Computed values

formula  space group  method  result
rhombohedral AlO(OH)  R3m  vdW-DF-cx  computed lowest direct bandgap 6.10 eV
cubic Mn3AlO6  Ia-3  r2SCAN+U  computed lowest direct bandgap 1.46 eV
orthorhombic SrPbMnS4  Fdd2  r2SCAN+U  computed lowest direct bandgap 1.46 eV
Na2CeMgS4  P2/m  HSE06  computed lowest direct bandgap 2.32 eV; computed Eg^SOC 2.19 eV; computed minimum direct band gap with spin-orbit coupling 2.19 eV